DFT (PBEsol) gives CoAg2Al2 [R3m] a cell volume V (hexagonal axes, 15 atoms) of 221.3 Å³. HSE06 hybrid DFT predicts that BeCd3Se4 [P-43m] has a cell volume V of 203.8 Å³, a number of atoms in the cell of 8 and a volume per atom of 25.48 Å³. r2SCAN+U gives cobalt(II) oxide [P63/mmc] a cell volume V of 38.88 Å³ and a number of atoms in the cell of 4. r2SCAN+SOC gives Y2B3C [Imm2] a cell volume V of 136.2 Å³, a number of atoms in the cell of 12 and a volume per atom of 11.35 Å³. r2SCAN meta-GGA gives K3CdB5O10 [P21/c] a cell volume V (76 atoms) of 1024 Å³. r2SCAN meta-GGA predicts that BaPd2Cd2 [P4/nmm] has a cell volume V of 243.6 Å³, a number of atoms in the cell of 10 and a volume per atom of 24.36 Å³. r2SCAN+U+rVV10 gives MgFe2I8 [C2/m] a cell volume V (Z = 2) of 845.9 Å³ and a volume per atom of 38.45 Å³. HSE06 hybrid DFT predicts that ZnBeTe2 [P-4m2] has a cell volume V (Z = 1) of 102.2 Å³. revTPSS gives cubic calcium titanate [Pm-3m] a cell volume V of 57.75 Å³, a number of formula units Z of 1 and a volume per atom of 11.55 Å³. DFT (PBE) predicts that LiAgSn2Te3 [R3m] has a cell volume V (hexagonal axes, Z = 3) of 617.4 Å³. SevenNet-0 (machine-learned potential) gives ZrCoNiSi2 [I-4m2] a cell volume V (Z = 2) of 137.3 Å³. DFT (PBEsol) predicts that MgIn3 [Fmmm] has a cell volume V (16 atoms) of 383.1 Å³.